Simulation summary

According to LDA, tetragonal TlInSe₂ (space group I4/mcm) has a cell volume (16 atoms) of 419.0 Å³.